Simulation summary

r²SCAN gives TaRe$_{2}$Al in Fm$\bar{3}$m a net magnetic moment of 0.00 μB per formula unit.

r²SCAN gives Fe$_{17}$Al$_{12}$Si$_{11}$ in P4/mmm a net magnetic moment per formula unit of 0.00 μB.

r²SCAN gives Ta$_{6}$Fe$_{2}$Ni in I4/mcm a total magnetic moment per formula unit of 0.00 μB.

r²SCAN gives Zr3TaZn8 in R3m a total magnetic moment of 0.00 μB/formula unit.

PBEsol+SOC predicts that PbPd$_{2}$Dy in Fm$\bar{3}$m (remark: other calculations of this phase find no net moment) has a magnetic moment per formula unit of 4.68 μB.

r²SCAN gives Zn$_{15}$RhO$_{16}$ in Cm (remark: the magnetic order is undecided) a magnetic moment per formula unit of 3.00 μB.

HSE06+D3 predicts that TlCl in R$\bar{3}$c has a magnetic moment per formula unit of 0.00 μB.

r²SCAN gives ErCuAs2 in P4/nmm (remark: 4f moments left out) a net moment of 0.00 μB/formula unit.

r²SCAN gives YW4B in Pmmn (remark: the magnetic order is undecided) a magnetic moment of 0.10 μB per formula unit.

HSE predicts that K$_{2}$RbErI$_{6}$ in R3 (remark: another spin order may be lower) has a magnetic moment of 3.0 μB/formula unit.

r2SCAN+rVV10 gives MnFe2PtGe2 in P3m1 (remark: another spin order may be lower) a magnetic moment of 7.99 μB/formula unit.

GGA-PBE gives Mo$_{5}$Ge$_{3}$ in P6$_{3}$/mcm a magnetic moment per formula unit of 0.00 μB.

B3LYP gives Ba$_{3}$Cr$_{2}$O$_{8}$ in R$\bar{3}$m (remark: in its own antiferromagnetic order) a magnetic moment of 0.00 μB/formula unit.

r²SCAN gives Hf$_{15}$ZrO$_{32}$ in Im$\bar{3}$m a total magnetic moment of 0.00 μB/formula unit.

r2SCAN+U+rVV10 predicts that LiCoSbO4 in Imma has a net moment per formula unit of 0.00 μB.

r2SCAN+U predicts that K$_{4}$Cr$_{3}$Br$_{7}$F$_{6}$ in P$\bar{6}$ has a total magnetic moment of 0.00 μB per formula unit.